Calculated properties

r2SCAN+rVV10 run on TlScTe2 in I4/mcm finished: volume of the conventional unit cell = 534.4 Å³, number of formula units Z = 4
HSEsol run on HgSn2Se3 in R3m finished: unit cell volume (hexagonal axes) = 495.0 Å³, number of formula units Z = 3
DFT (r2SCAN) run on LiCrN2 in I-42d finished: cell volume (16 atoms) = 176.2 Å³
r2SCAN+rVV10 run on BaPdF4 in P42/mmc finished: unit-cell volume (Z = 2) = 237.8 Å³, volume per atom = 19.82 Å³
DFT (r2SCAN) run on Cd5S4Te in I-4m2 finished: unit cell volume = 543.2 Å³, number of formula units Z = 2, volume per atom = 27.16 Å³
DFT-PBE run on HfSiO4 in Cmmm finished: volume of the unit cell = 125.0 Å³, number of atoms in the cell = 12
DFT-PBEsol run on Al2STe2 in Imm2 finished: cell volume V = 284.5 Å³, number of atoms in the cell = 10, volume per atom = 28.45 Å³
OFR2 run on ordered Ge0.3Si0.7 in Imm2 finished: unit cell volume = 412.4 Å³, number of atoms in the cell = 20
SCAN+rVV10 run on full-Heusler Co2MnSb finished: cell volume V (Z = 4) = 210.7 Å³, volume per atom = 13.17 Å³
r2SCAN-L run on In2PtAg in P4/mmm finished: unit cell volume = 77.67 Å³, number of formula units Z = 1
hybrid DFT (HSE06) run on YBi3O6 in Ia-3 finished: volume of the unit cell (Z = 8) = 1312 Å³
PBE+U run on Mn3PO4F3 in R3 finished: volume of the unit cell (hexagonal axes, 33 atoms) = 603.6 Å³, volume per atom = 18.29 Å³
r2SCANh run on B1 CdS finished: cell volume V (Z = 4) = 162.0 Å³
r2SCAN+U run on CuNi3O4 in Cmmm finished: cell volume = 148.5 Å³, number of formula units Z = 2, volume per atom = 9.280 Å³
DFT (r2SCAN) run on Al3Ga2Sb2As3 in Cm finished: volume of the unit cell (20 atoms) = 503.7 Å³
MACE-MPA-0 (machine-learned potential) run on Au5Ag in C2/m finished: unit cell volume = 216.5 Å³, number of formula units Z = 2